Simulation summary

crystal  method  remark  Allen-Feldman thermal conductivity (600 K) [W/(m K)]
glassy (SnO<sub>2</sub>)<sub>0.8</sub>(In<sub>2</sub>O<sub>3</sub>)<sub>0.081</sub>(ZnO)<sub>0.119</sub>  r2SCAN+rVV10  a learned potential made the glass; this method failed its lab check; its conductivities tend to be low  0.934